Calculated properties

When cubic cadmium hexafluorozirconate (No. 225) is calculated with PBE0, the conventional cell volume is 609.6 Å³ and the number of formula units Z is 4.

When tetragonal ordered PbS<sub>0.5</sub>Se<sub>0.5</sub> (No. 129) is calculated with GGA-PBEsol, the conventional cell volume (8 atoms) is 216.8 Å³ and the volume per atom is 27.11 Å³.

We ran AM05 on Zn3Pb5Se4Te4 (Cm) and found that its conventional cell volume is 1101 Å³, its number of formula units Z is 2 and its volume per atom is 34.41 Å³.

When rhombohedral AgBr<sub>3</sub> (No. 166) is calculated with PET-OMAD-S (machine-learned potential), the conventional cell volume (hexagonal axes) is 363.9 Å³ and the number of formula units Z is 3.

When LiAg2Cl3 (Fmmm) is calculated with MACE-MPA-0+D3(BJ) (machine-learned potential), the conventional cell volume is 477.5 Å³ and the number of atoms in the cell is 24.

We ran GGA-PBEsol on NP-LaPtSn and found that its conventional cell volume is 280.7 Å³ and its number of formula units Z is 4.

When orthorhombic La<sub>2</sub>AuCuSe<sub>4</sub> (No. 28) is calculated with GGA-PBEsol, the conventional cell volume (Z = 2) is 373.3 Å³.

When triclinic SrYMgTaO<sub>6</sub> (No. 2) is calculated with r²SCAN, the conventional cell volume (Z = 2) is 244.4 Å³.

When rhombohedral MgZnSSe (No. 160) is calculated with PET-MAD-S 1.6 (machine-learned potential), the conventional cell volume (hexagonal axes) is 273.0 Å³ and the number of formula units Z is 3.

We ran r²SCAN on orthorhombic NaScHf<sub>2</sub>O<sub>6</sub> (No. 38) and found that its conventional cell volume is 269.5 Å³ and its number of atoms in the cell is 20.

When cubic Zn<sub>3</sub>IrSn<sub>8</sub> (No. 221) is calculated with HSE, the conventional cell volume is 289.9 Å³ and the number of atoms in the cell is 12.

When trigonal Cd₂AsBr (No. 156) is calculated with GGA-PBEsol, the conventional cell volume (Z = 1) is 122.1 Å³.

When Ru4Pt3 (I4/mmm) is calculated with GGA-PBEsol, the conventional cell volume is 196.5 Å³, the number of formula units Z is 2 and the volume per atom is 14.04 Å³.

When tetragonal TiV<sub>2</sub>Cr (No. 123) is calculated with WC, the conventional cell volume (Z = 1) is 53.56 Å³.

When orthorhombic Co<sub>2</sub>O (No. 58) is calculated with r²SCAN, the conventional cell volume (Z = 2) is 61.55 Å³.

We ran CAM-B3LYP+SOC on SrCdCr2O8 (I-4m2) and found that its conventional cell volume (24 atoms) is 342.0 Å³ and its volume per atom is 14.25 Å³.

When orthorhombic Mg<sub>2</sub>RuO<sub>4</sub> (No. 64) is calculated with GGA-PBEsol, the conventional cell volume (28 atoms) is 304.8 Å³.

When tetragonal LiLaCl<sub>4</sub> (No. 88) is calculated with r2SCAN+rVV10, the conventional cell volume is 585.1 Å³ and the number of formula units Z is 4.

We ran r²SCAN on alpha-magnesium sesquicarbide and found that its conventional cell volume (Z = 2) is 124.8 Å³.

We ran PET-MAD-S 1.6+D3(BJ) (machine-learned potential) on tetragonal CsKS (No. 129) and found that its conventional cell volume is 209.8 Å³, its number of atoms in the cell is 6 and its volume per atom is 34.96 Å³.

We ran r²SCAN on Sr3Co(CN)3 (P63/m) and found that its conventional cell volume is 351.2 Å³, its number of atoms in the cell is 20 and its volume per atom is 17.56 Å³.

We ran MS0 on trigonal Pt<sub>2</sub>Ag (No. 164) and found that its conventional cell volume (3 atoms) is 45.67 Å³ and its volume per atom is 15.22 Å³.

We ran rev-vdW-DF2 on 1T-molybdenum ditelluride and found that its conventional cell volume is 76.30 Å³ and its number of atoms in the cell is 3.

We ran r2SCAN+rVV10 on AgSn2Bi (P4/mmm) and found that its conventional cell volume is 101.1 Å³, its number of atoms in the cell is 4 and its volume per atom is 25.28 Å³.

When triclinic ordered Cd<sub>0.25</sub>Hg<sub>0.25</sub>Zn<sub>0.5</sub>Te<sub>0.5</sub>Se<sub>0.5</sub> (No. 1) is calculated with MACE-MPA-0 (machine-learned potential), the conventional cell volume is 238.6 Å³ and the number of atoms in the cell is 8.

When Sn2BiSbSe5 (Cm) is calculated with PET-MAD-S 1.6 (machine-learned potential), the conventional cell volume (18 atoms) is 529.6 Å³.

We ran r²SCAN on Pb4CdS5 (I4/m) and found that its conventional cell volume is 509.8 Å³ and its number of formula units Z is 2.

When triclinic ordered Cu<sub>2</sub>SnSe<sub>1.5</sub>S<sub>0.5</sub>Te (No. 1) is calculated with HSE, the conventional cell volume is 296.4 Å³, the number of atoms in the cell is 12 and the volume per atom is 24.70 Å³.

When orthorhombic SiGeO<sub>4</sub> (No. 65) is calculated with RPBE, the conventional cell volume is 108.8 Å³, the number of formula units Z is 2 and the volume per atom is 9.068 Å³.

We ran r²SCAN on cubic Cu<sub>12</sub>Al<sub>3</sub>Ge (No. 229) and found that its conventional cell volume (Z = 2) is 388.2 Å³.

When orthorhombic W<sub>3</sub>Zn<sub>2</sub>CdAl<sub>6</sub> (No. 69) is calculated with vdW-DF3-opt2, the conventional cell volume (48 atoms) is 729.9 Å³.

We ran r²SCAN on orthorhombic barium titanium selenide (No. 33) and found that its conventional cell volume (20 atoms) is 528.0 Å³ and its volume per atom is 26.40 Å³.